Simulation summary

Within r2SCAN+rVV10, tetragonal Sr2Sb (space group I4/mmm, No. 139) is found to have an elastic constant (C11) of 56.0 GPa, an elastic constant (C12) of 12.4 GPa, an elastic constant (C13) of 15.9 GPa, an elastic constant (C33) of 85.1 GPa, an elastic constant (C44) of 19.7 GPa and an elastic constant (C66) of 26.1 GPa.